With r²SCAN, we obtain for Cs3KF4 (Pm-3m) a cell volume V (8 atoms) of 204.5 Å³ and a volume per atom of 25.57 Å³. With SevenNet-l3i5 (machine-learned potential), we obtain for ZrGeO4 (P-421m) a cell volume V (Z = 2) of 138.1 Å³. Calculations on C30H34 (P-1) with r2SCAN+rVV10 yield a cell volume V of 546.6 Å³, a number of formula units Z of 1 and a volume per atom of 8.540 Å³. Calculations on Li₃GdAs₂ (#164) with r²SCAN yield a cell volume V (6 atoms) of 106.5 Å³. Calculations on BaAlAgGe₂ (#119) with GGA-PBEsol yield a cell volume V (10 atoms) of 219.4 Å³. With HSE06, we obtain for Mn2As (P4/nmm) a cell volume V (6 atoms) of 106.6 Å³ and a volume per atom of 17.77 Å³. Calculations on NiCuAl (#156) with GGA-PBE yield a cell volume V of 37.60 Å³, a number of formula units Z of 1 and a volume per atom of 12.53 Å³. Calculations on Ti2ZrCN2 (P3m1) with PET-OMat-S (machine-learned potential) yield a cell volume V of 64.31 Å³ and a number of formula units Z of 1. Calculations on Ni₂PdAuSn₂ (#129) with GGA-PBEsol yield a cell volume V of 196.2 Å³, a number of formula units Z of 2 and a volume per atom of 16.35 Å³. Calculations on Sr3RhCrO6 (R-3c) with PBE+U yield a cell volume V (hexagonal axes) of 899.6 Å³ and a number of formula units Z of 6. Calculations on TaVMoRu (F-43m) with r²SCAN yield a cell volume V of 239.9 Å³ and a number of atoms in the cell of 16. Calculations on Sc₂Mn₃Ge (#40) with r²SCAN yield a cell volume V (24 atoms) of 402.7 Å³. Calculations on MgIn₂Se₄ (magnesium indium selenide) (#227) with optB86b-vdW yield a cell volume V (56 atoms) of 1470 Å³. With r²SCAN, we obtain for W₃Mo (#10) a cell volume V of 63.36 Å³ and a number of formula units Z of 1. Calculations on Ba₃Mg₅ZnSb₆ (#157) with r²SCAN yield a cell volume V (15 atoms) of 479.6 Å³. Calculations on HfV6Sn6 (P6/mmm) with r²SCAN yield a cell volume V (13 atoms) of 233.0 Å³.